Simulation summary

crystal; space group; system; method; remark; result
Sr7CaCoFe7O24; R3m; -; r2SCAN+U; -; calculated band gap 0.0 eV
C6H4CuN4O2; P21/c; -; r2SCAN+rVV10; -; distance to the next valence band of its spin 0.12 eV
La2PtCu; Amm2; -; r²SCAN; without LO-TO splitting; highest zone-center phonon frequency 129 cm-1
ScInSe2; R3m; H_i center, in the growth limit that most favours this defect; r2SCAN+rVV10 with HSE06 band edges; -; "formation energy with Fermi level at valence band top (charge 0) 0.98 eV; formation energy with Fermi level at valence band top (charge -1) 0.98 eV"